First-principles data

ZrNi3 [R-3m] | r2SCAN | unscreened plasma energy of free electrons: 2.38 eV | least unscreened plasma energy over polarisations: 2.23 eV | lowest plasmon: 9.81 eV | sunlight absorbed by an opaque piece: 40 % | daylight through a 10 nm film: 10 % | width of hyperbolic range: 0.00 eV
Zr3Al5 [Pmmm] | r2SCAN | unscreened plasma energy of free electrons: 4.08 eV | least unscreened plasma energy over polarisations: 3.67 eV | lowest plasmon: 16.27 eV | sunlight absorbed by an opaque piece: 44 % | daylight through a 10 nm film: 23 % | width of hyperbolic range: 0.00 eV
Pd3Cu2Ga [Cmmm] | r2SCAN | unscreened plasma energy of free electrons: 5.73 eV | least unscreened plasma energy over polarisations: 4.91 eV | plasmonic quality −ε1/ε2 at 633 nm: 0.36 | sunlight absorbed by an opaque piece: 35 % | daylight through a 10 nm film: 28 % | width of hyperbolic range: 0.00 eV
Ca4InGeN2 [Amm2] | r2SCAN | unscreened plasma energy of free electrons: 2.99 eV | least unscreened plasma energy over polarisations: 0.36 eV | lowest plasmon: 11.10 eV | sunlight absorbed by an opaque piece: 53 % | daylight through a 10 nm film: 47 % | width of hyperbolic range: 1.64 eV